Calculated properties

formula  symmetry  case  theory  result
TaTe₄  P4/mcc, #124  Ta 4f7/2  hybrid DFT (HSE06)  binding energy from the Fermi level 23.33 eV
CsCl-type TiCo  -  Ti 2p, reference: titanium, in space group 194  DFT (r2SCAN)  binding energy from the Fermi level 453.57 eV; binding energy shift -0.23 eV; initial state part of the shift 0.27 eV; screening part of the shift -0.50 eV
NiPt₃Si₄  P2₁/m, #11  Si 2p, reference: silicon, in space group 227  DFT (r2SCAN)  binding energy from the Fermi level 100.00 eV; binding energy shift 1.21 eV; initial state part of the shift 1.61 eV; screening part of the shift -0.40 eV
CrB-type ZrSi  -  Si 2p3/2  hybrid DFT (HSE06)  binding energy from the Fermi level 99.23 eV
Ni3Ti-type TiPd₃  -  Ti 2p, reference: titanium, in space group 194  DFT (r2SCAN)  binding energy from the Fermi level 455.15 eV; binding energy shift 1.35 eV; initial state part of the shift 1.54 eV; screening part of the shift -0.18 eV
orthorhombic Ag₃Sn  -  Ag 3d, reference: silver, in space group 225  DFT (r2SCAN)  binding energy from the Fermi level 368.60 eV; binding energy shift 0.30 eV; initial state part of the shift 0.28 eV; screening part of the shift 0.03 eV